First-principles data

Task: estimate the r2SCAN with HSE06 band edges result for O vacancy in BaSrMgSi2O7 [P21] (site 2a at 0.24 0.69 0.13, in the growth that favours it most) (remark: further charges may be stable).
Answer: defect formation energy at the valence band maximum (q = +1) -1.93 eV and defect formation energy at the valence band maximum (q = 0) 1.18 eV